Computed values

crystal  symmetry  functional  result
Mn3Ga2O8  C2/m, no. 12  r2SCAN+U  percent change of axes for 1 percent of volume (a) 0.38; percent change of axes for 1 percent of volume (b) 0.15; percent change of axes for 1 percent of volume (c) 0.46
MgIrF6  R-3, no. 148  DFT (r2SCAN)  percent change of axes for 1 percent of volume (a) 0.52; percent change of axes for 1 percent of volume (c) -0.03
HfCuSiAs  P4/nmm, no. 129  DFT (r2SCAN)  percent change of axes for 1 percent of volume (a) 0.27; percent change of axes for 1 percent of volume (c) 0.46
NdScGe  I4/mmm, no. 139  DFT (r2SCAN)  percent change of axes for 1 percent of volume (a) 0.35; percent change of axes for 1 percent of volume (c) 0.30
SrAu2Si2  I4/mmm  DFT (r2SCAN)  percent change of axes for 1 percent of volume (a) 0.39; percent change of axes for 1 percent of volume (c) 0.21
SrYCuSe2S  Cmcm, no. 63  DFT (r2SCAN)  percent change of axes for 1 percent of volume (a) 0.28; percent change of axes for 1 percent of volume (b) 0.41; percent change of axes for 1 percent of volume (c) 0.31
double perovskite Sr2InSbO6  -  DFT (r2SCAN)  percent change of axes for 1 percent of volume (a) 0.30; percent change of axes for 1 percent of volume (b) 0.36; percent change of axes for 1 percent of volume (c) 0.32
BaAlF5  P2_12_12_1, no. 19  DFT (r2SCAN)  percent change of axes for 1 percent of volume (a) 0.71; percent change of axes for 1 percent of volume (b) 0.07; percent change of axes for 1 percent of volume (c) 0.22
SrMo2(PO4)3  P-1  r2SCAN+U  percent change of axes for 1 percent of volume (a) 0.50; percent change of axes for 1 percent of volume (b) 0.48; percent change of axes for 1 percent of volume (c) 0.15